Simulation summary

[PET-OMat-S (machine-learned potential)] RbYTe2 (space group R3m): G_VRH = 15.04 GPa, E_VRH = 37.92 GPa, stiffness matrix element C11 = 47.42 GPa, stiffness matrix element C12 = 16.15 GPa, stiffness matrix element C13 = 15.39 GPa, stiffness matrix element C33 = 48.98 GPa
[PBEsol] M'-lutetium tantalate (space group P2/c): G_VRH = 70.90 GPa, E_VRH = 183.3 GPa, Poisson's ratio (Voigt–Reuss–Hill average) = 0.293, polycrystalline P-wave velocity = 4.959 km/s, shear sound speed (polycrystalline) = 2.683 km/s, θ_D from the mean sound velocity = 391.6 K
[SevenNet-l3i5 (machine-learned potential)] NiAgIn4 intermetallic (space group P4/mmm): G_VRH = 14.29 GPa, E_VRH = 39.50 GPa, stiffness matrix element C11 = 78.88 GPa, stiffness matrix element C12 = 51.21 GPa, stiffness matrix element C13 = 43.92 GPa, stiffness matrix element C33 = 69.39 GPa
[EAM (force field)] CoPd3Fe3 intermetallic (space group R3m): G_VRH = 51.81 GPa, E_VRH = 140.9 GPa, stiffness matrix element C11 = 265.3 GPa, stiffness matrix element C12 = 133.8 GPa, stiffness matrix element C13 = 110.4 GPa, stiffness matrix element C33 = 272.6 GPa
[MACE-MPA-0 (machine-learned potential)] EuIrPt (space group Imma): G_VRH = 57.70 GPa, E_VRH = 153.3 GPa, highest Γ-point phonon frequency of the simulation cell = 178.9 cm⁻¹, enthalpy of mixing ΔH_mix from the Fd-3m end members EuPt2 and EuIr2 = 31.51 meV atom⁻¹, Poisson's ratio (Voigt–Reuss–Hill average) = 0.328, polycrystalline P-wave velocity = 3.805 km/s
[r2SCAN] Rb4ZrTiAs4 (space group I222), on the lattice of Rb4ZrTiSb4: G_VRH = 5.85 GPa, E_VRH = 12.74 GPa, Poisson's ratio (Voigt–Reuss–Hill average) = 0.088, polycrystalline P-wave velocity = 2.061 km/s, shear sound speed (polycrystalline) = 1.386 km/s
[SevenNet-l3i5 (machine-learned potential)] platinum aluminum gallium arsenide Pt10AlGaAs2 (space group I4/mmm): G_VRH = 46.29 GPa, E_VRH = 128.8 GPa, stiffness matrix element C11 = 260.7 GPa, stiffness matrix element C12 = 161.6 GPa, stiffness matrix element C13 = 176.2 GPa, stiffness matrix element C33 = 234.5 GPa
[WC] lithium scandium palladium germanide LiScPdGe (space group F-43m): G_VRH = 53.64 GPa, E_VRH = 138.2 GPa, stiffness matrix element C11 = 142.9 GPa, stiffness matrix element C12 = 91.73 GPa
[PBEsol] Ca2MgNAs (space group P4/mmm): G_VRH = 60.17 GPa, E_VRH = 141.3 GPa, stiffness matrix element C11 = 157.6 GPa, stiffness matrix element C12 = 17.64 GPa, stiffness matrix element C13 = 34.38 GPa, stiffness matrix element C33 = 163.1 GPa
[MACE-MPA-0 (machine-learned potential)] V2Cr3 intermetallic (space group I4/mmm): G_VRH = 96.79 GPa, E_VRH = 256.3 GPa, stiffness matrix element C11 = 463.7 GPa, stiffness matrix element C12 = 135.9 GPa, stiffness matrix element C13 = 138.2 GPa, stiffness matrix element C33 = 435.1 GPa
[MACE-MPA-0 (machine-learned potential)] La3Te2S2 (space group C2/m): G_VRH = 19.40 GPa, E_VRH = 49.57 GPa, Poisson's ratio (Voigt–Reuss–Hill average) = 0.277, polycrystalline P-wave velocity = 3.467 km/s, shear sound speed (polycrystalline) = 1.925 km/s, θ_D from the mean sound velocity = 198.3 K
[PET-MAD-S 1.6 (machine-learned potential)] Mg3Au4Zn intermetallic (space group P4/mmm): G_VRH = 26.46 GPa, E_VRH = 71.53 GPa, stiffness matrix element C11 = 93.31 GPa, stiffness matrix element C12 = 73.11 GPa, stiffness matrix element C13 = 74.34 GPa, stiffness matrix element C33 = 94.57 GPa
[SevenNet-l3i5 (machine-learned potential)] barium palladium selenide Ba2PdSe (space group R-3m): G_VRH = 14.79 GPa, E_VRH = 37.80 GPa, stiffness matrix element C11 = 49.01 GPa, stiffness matrix element C12 = 17.13 GPa, stiffness matrix element C13 = 20.24 GPa, stiffness matrix element C33 = 42.59 GPa
[PET-OMAD-S (machine-learned potential)] Na2SnZrSe4 (space group P2/m): G_VRH = 25.50 GPa, E_VRH = 62.56 GPa, Poisson's ratio (Voigt–Reuss–Hill average) = 0.227, polycrystalline P-wave velocity = 3.848 km/s, shear sound speed (polycrystalline) = 2.287 km/s, θ_D from the mean sound velocity = 260.1 K
[SevenNet-l3i5 (machine-learned potential)] Ta6AgAu3 intermetallic (space group Amm2): G_VRH = 37.72 GPa, E_VRH = 105.5 GPa, highest Γ-point phonon frequency of the simulation cell = 162.5 cm⁻¹, enthalpy of mixing ΔH_mix from the I4/mmm end members Ta3Ag2 and Ta3Au2 = -2.433 meV atom⁻¹, Poisson's ratio (Voigt–Reuss–Hill average) = 0.399, polycrystalline P-wave velocity = 3.697 km/s
[MACE-MPA-0 (machine-learned potential)] Al3SiCP2N (space group P1): G_VRH = 51.56 GPa, E_VRH = 133.6 GPa, highest Γ-point phonon frequency of the simulation cell = 627.8 cm⁻¹, energy difference ΔE with respect to the Pm arrangement having 62% dissimilar-atom pairs = 95.46 meV atom⁻¹, Poisson's ratio (Voigt–Reuss–Hill average) = 0.295, Vickers hardness predicted by an empirical model = 7.785 GPa